DFT results

1. pyrochlore Ir$_2$Y$_2$O$_7$: r2SCAN formation energy relative to the convex hull 0.0 meV per atom, cohesive energy 6.16 eV atom⁻¹, density of states at the Fermi energy 0.25 per eV per atom, unrenormalised electronic heat capacity coefficient 6.4 mJ/(mol K²), theoretical density 8.53 g cm⁻³, SOC-corrected formation energy -2.324 eV atom⁻¹
2. Fe2VGa (P4/mmm): r2SCAN formation energy relative to the convex hull 78 meV per atom, cohesive energy 4.31 eV atom⁻¹, density of states at the Fermi energy 0.55 per eV per atom, unrenormalised electronic heat capacity coefficient 5.20 mJ/(mol K²), theoretical density 7.88 g cm⁻³
3. Zr$_2$CrK$_2$S$_6$ (C2/m, no. 12): r2SCAN formation energy relative to the convex hull 19 meV per atom, cohesive energy 4.74 eV atom⁻¹, density of states at the Fermi energy 0.34 per eV per atom, unrenormalised electronic heat capacity coefficient 8.7 mJ/(mol K²), theoretical density 3.22 g cm⁻³
4. Sc6RhSe2 (P-62m): r2SCAN formation energy relative to the convex hull 83 meV per atom, cohesive energy 4.84 eV atom⁻¹, density of states at the Fermi energy 0.85 per eV per atom, unrenormalised electronic heat capacity coefficient 18.09 mJ/(mol K²), theoretical density 4.89 g cm⁻³
5. In$_2$RhNi (P4/mmm, no. 123): r2SCAN formation energy relative to the convex hull 71 meV per atom, cohesive energy 4.02 eV atom⁻¹, density of states at the Fermi energy 0.50 per eV per atom, unrenormalised electronic heat capacity coefficient 4.68 mJ/(mol K²), theoretical density 10.27 g cm⁻³
6. SrPd3Zn2 (P6/mmm): r2SCAN formation energy relative to the convex hull 0.0 meV per atom, cohesive energy 3.52 eV atom⁻¹, density of states at the Fermi energy 0.27 per eV per atom, unrenormalised electronic heat capacity coefficient 3.90 mJ/(mol K²), theoretical density 8.16 g cm⁻³
7. Sn$_3$Pt$_2$IrLa$_3$ (P$\bar{6}$2m, no. 189): r2SCAN formation energy relative to the convex hull 0.0 meV per atom, cohesive energy 5.56 eV atom⁻¹, density of states at the Fermi energy 0.30 per eV per atom, unrenormalised electronic heat capacity coefficient 6.48 mJ/(mol K²), theoretical density 10.58 g cm⁻³, SOC-corrected formation energy -1.095 eV atom⁻¹
8. Ru$_2$YGeP (I4mm, no. 107): r2SCAN formation energy relative to the convex hull 0.0 meV per atom, cohesive energy 5.76 eV atom⁻¹, density of states at the Fermi energy 0.32 per eV per atom, unrenormalised electronic heat capacity coefficient 3.80 mJ/(mol K²), theoretical density 7.92 g cm⁻³
9. GaIr$_2$Mg$_3$ (Fd$\bar{3}$m, no. 227): r2SCAN formation energy relative to the convex hull 0.0 meV per atom, cohesive energy 4.19 eV atom⁻¹, density of states at the Fermi energy 0.33 per eV per atom, unrenormalised electronic heat capacity coefficient 4.74 mJ/(mol K²), theoretical density 8.68 g cm⁻³, SOC-corrected formation energy -0.469 eV atom⁻¹
10. D022 Al$_3$Zr: r2SCAN formation energy relative to the convex hull 32 meV per atom, cohesive energy 4.61 eV atom⁻¹, density of states at the Fermi energy 0.31 per eV per atom, unrenormalised electronic heat capacity coefficient 2.96 mJ/(mol K²), theoretical density 4.09 g cm⁻³ [lab value: Al3Zr (tetragonal, I4/mmm): density = 4.1 g/cm³; Al3Zr (tetragonal, I4/mmm): Sommerfeld coefficient = 2.7 mJ/(mol K²)]
11. Co$_2$Mg$_2$Si (P4/mbm, no. 127): r2SCAN formation energy relative to the convex hull 101 meV per atom, cohesive energy 3.62 eV atom⁻¹, density of states at the Fermi energy 0.73 per eV per atom, unrenormalised electronic heat capacity coefficient 8.60 mJ/(mol K²), theoretical density 4.53 g cm⁻³
12. Tb2Ti3Ge4 (Pnma): r2SCAN formation energy relative to the convex hull 0.0 meV per atom, density of states at the Fermi energy 0.48 per eV per atom, unrenormalised electronic heat capacity coefficient 10.17 mJ/(mol K²), theoretical density 7.36 g cm⁻³, μ$_{net}$ without 4f moments 2.4 μB per formula unit
13. U$_3$PaK$_2$O$_{12}$ (R$\bar{3}$m, no. 166): r2SCAN formation energy relative to the convex hull 83 meV per atom, cohesive energy 6.49 eV atom⁻¹, density of states at the Fermi energy 0.61 per eV per atom, unrenormalised electronic heat capacity coefficient 25.9 mJ/(mol K²), theoretical density 5.67 g cm⁻³, SOC-corrected formation energy -3.281 eV atom⁻¹
14. Ta2Pd9Al (P4/mmm): r2SCAN formation energy relative to the convex hull 49 meV per atom, cohesive energy 5.20 eV atom⁻¹, density of states at the Fermi energy 0.63 per eV per atom, unrenormalised electronic heat capacity coefficient 17.8 mJ/(mol K²), theoretical density 12.42 g cm⁻³, SOC-corrected formation energy -0.507 eV atom⁻¹
15. BiHf$_4$As$_2$P (P$\bar{6}$m2, no. 187): r2SCAN formation energy relative to the convex hull 79 meV per atom, cohesive energy 5.57 eV atom⁻¹, density of states at the Fermi energy 0.22 per eV per atom, unrenormalised electronic heat capacity coefficient 4.08 mJ/(mol K²), theoretical density 11.11 g cm⁻³, SOC-corrected formation energy -0.956 eV atom⁻¹
16. Bi$_2$Nb (C2/m, no. 12): r2SCAN+rVV10 formation energy relative to the convex hull 44 meV per atom, cohesive energy 3.95 eV atom⁻¹, density of states at the Fermi energy 0.18 per eV per atom, unrenormalised electronic heat capacity coefficient 1.29 mJ/(mol K²), theoretical density 11.29 g cm⁻³, SOC-corrected formation energy 0.043 eV atom⁻¹
17. AuAg$_2$ (C2/m, no. 12): r2SCAN formation energy relative to the convex hull 19 meV per atom, cohesive energy 3.10 eV atom⁻¹, density of states at the Fermi energy 0.26 per eV per atom, unrenormalised electronic heat capacity coefficient 1.83 mJ/(mol K²), theoretical density 13.14 g cm⁻³, SOC-corrected formation energy -0.045 eV atom⁻¹
18. FeMo$_3$V$_4$ (P4/mmm, no. 123): r2SCAN formation energy relative to the convex hull 23 meV per atom, cohesive energy 5.13 eV atom⁻¹, density of states at the Fermi energy 0.59 per eV per atom, unrenormalised electronic heat capacity coefficient 11.12 mJ/(mol K²), theoretical density 8.15 g cm⁻³
19. Sc2Mn3Rh (P63/mmc): r2SCAN formation energy relative to the convex hull 45 meV per atom, cohesive energy 4.25 eV atom⁻¹, density of states at the Fermi energy 0.74 per eV per atom, unrenormalised electronic heat capacity coefficient 10.50 mJ/(mol K²), theoretical density 5.99 g cm⁻³
20. Sr$_2$Mn$_2$CmO$_7$ (I4mm, no. 107): r2SCAN+U formation energy relative to the convex hull 6 meV per atom, density of states at the Fermi energy 0.08 per eV per atom, unrenormalised electronic heat capacity coefficient 0.23 ×10⁻⁴ k_B/K per atom, theoretical density 7.24 g cm⁻³, net magnetisation 0.00 μB per formula unit, SOC-corrected formation energy -2.792 eV atom⁻¹
21. GaSi$_{64}$ (P$\bar{4}$3m, no. 215): r2SCAN formation energy relative to the convex hull 48 meV per atom, cohesive energy 4.59 eV atom⁻¹, density of states at the Fermi energy 0.11 per eV per atom, unrenormalised electronic heat capacity coefficient 16.9 mJ/(mol K²), theoretical density 2.38 g cm⁻³
22. In$_3$Cu$_2$La (P6/mmm, no. 191): r2SCAN formation energy relative to the convex hull 81 meV per atom, cohesive energy 3.48 eV atom⁻¹, density of states at the Fermi energy 0.34 per eV per atom, unrenormalised electronic heat capacity coefficient 4.74 mJ/(mol K²), theoretical density 7.89 g cm⁻³
23. ScGe (Immm): r2SCAN formation energy relative to the convex hull 112 meV per atom, cohesive energy 4.74 eV atom⁻¹, density of states at the Fermi energy 0.55 per eV per atom, unrenormalised electronic heat capacity coefficient 2.60 mJ/(mol K²), theoretical density 5.06 g cm⁻³
24. InLaGe (P3m1, no. 156): r2SCAN formation energy relative to the convex hull 19 meV per atom, cohesive energy 4.14 eV atom⁻¹, density of states at the Fermi energy 0.15 per eV per atom, unrenormalised electronic heat capacity coefficient 1.05 mJ/(mol K²), theoretical density 6.62 g cm⁻³
25. TiTa5W6 (Immm): r2SCAN formation energy relative to the convex hull 42 meV per atom, cohesive energy 7.75 eV atom⁻¹, density of states at the Fermi energy 0.89 per eV per atom, unrenormalised electronic heat capacity coefficient 25.2 mJ/(mol K²), theoretical density 17.07 g cm⁻³, SOC-corrected formation energy -0.054 eV atom⁻¹
26. boron carbide (B$_{13}$C$_2$): r2SCAN formation energy relative to the convex hull 0.0 meV per atom, cohesive energy 6.47 eV atom⁻¹, density of states at the Fermi energy 0.22 per eV per atom, unrenormalised electronic heat capacity coefficient 7.8 mJ/(mol K²), theoretical density 2.46 g cm⁻³ [lab value: B6.5C (alloy, R-3m): density = 2.44 g/cm³ (X-ray)]
27. ZrCo6Zn6 (Immm): r2SCAN formation energy relative to the convex hull 19 meV per atom, cohesive energy 3.42 eV atom⁻¹, density of states at the Fermi energy 0.39 per eV per atom, unrenormalised electronic heat capacity coefficient 12.1 mJ/(mol K²), theoretical density 8.15 g cm⁻³
28. Ag$_4$Sr$_3$Ge$_2$ (C2/m, no. 12): r2SCAN formation energy relative to the convex hull 45 meV per atom, cohesive energy 3.13 eV atom⁻¹, density of states at the Fermi energy 0.47 per eV per atom, unrenormalised electronic heat capacity coefficient 10.08 mJ/(mol K²), theoretical density 5.90 g cm⁻³
29. BaSrCa4 (P2/m): r2SCAN formation energy relative to the convex hull 41 meV per atom, cohesive energy 2.00 eV atom⁻¹, density of states at the Fermi energy 0.83 per eV per atom, unrenormalised electronic heat capacity coefficient 11.82 mJ/(mol K²), theoretical density 2.19 g cm⁻³
30. Cu$_3$Pt$_4$Ni (I4/mmm, no. 139): r2SCAN formation energy relative to the convex hull 20 meV per atom, cohesive energy 5.03 eV atom⁻¹, density of states at the Fermi energy 0.67 per eV per atom, unrenormalised electronic heat capacity coefficient 12.64 mJ/(mol K²), theoretical density 15.97 g cm⁻³, SOC-corrected formation energy -0.138 eV atom⁻¹
31. VCu$_2$Rb$_3$Cl$_9$ (P$\bar{3}$m1, no. 164): r2SCAN+U+rVV10 formation energy relative to the convex hull 6 meV per atom, density of states at the Fermi energy 0.16 per eV per atom, unrenormalised electronic heat capacity coefficient 5.9 mJ/(mol K²), theoretical density 3.57 g cm⁻³
32. Al$_3$Co$_2$ (I4/mmm, no. 139): r2SCAN formation energy relative to the convex hull 19 meV per atom, cohesive energy 4.50 eV atom⁻¹, density of states at the Fermi energy 0.24 per eV per atom, unrenormalised electronic heat capacity coefficient 2.85 mJ/(mol K²), theoretical density 5.42 g cm⁻³